Computed values

According to rev-vdW-DF2, CdB$_{2}$O$_{3}$F$_{2}$ (P31m) has a cell volume of 75.23 Å³ and a number of atoms in the cell of 8.